Calculated properties

Q: What does r2SCAN+U give for CrO2 (Pbcn)?
A: The unit cell volume (12 atoms) is 112.4 Å³.

Task: estimate the PBEsol result for WC-type ZrTe.
Answer: unit cell volume (2 atoms) 46.66 Å³

Q: What does optPBE-vdW give for Rb2Mg2SbBi (P4mm)?
A: The unit cell volume is 212.7 Å³ and the number of formula units Z is 1.

Task: estimate the rev-vdW-DF2 result for Cr5Si3 (I4/mcm).
Answer: unit cell volume 372.5 Å³, number of formula units Z 4 and volume per atom 11.64 Å³

Task: estimate the PBEsol result for Sc5PBi3As (Imm2).
Answer: unit cell volume (Z = 2) 464.6 Å³

Q: What does PBEsol give for NbHfPb2Se6 (P4/mmm)?
A: The unit cell volume (10 atoms) is 263.0 Å³.

Task: estimate the r2SCAN result for Sm2Te3 (Pnma).
Answer: unit cell volume (20 atoms) 641.0 Å³

Q: What does PBEsol give for Pd3Fe3Mn2 (R-3m) (remark: not the ground state)?
A: The unit cell volume (hexagonal axes, Z = 3) is 319.9 Å³.